Within r2SCAN, AlAg6Ba12 (space group Im-3, cubic) is found to have an electric field gradient V_zz at Ba of -4.60 ×10²¹ V/m², an electric field gradient asymmetry η at the barium nucleus of 0.87, a magnitude of the Ba quadrupole coupling constant of 26.3 MHz, a highest nuclear quadrupole resonance frequency of barium of 14.7 MHz, an electric field gradient V_zz at Ag of 7.55 ×10²¹ V/m² and an electric field gradient asymmetry η at the silver nucleus of 0.29.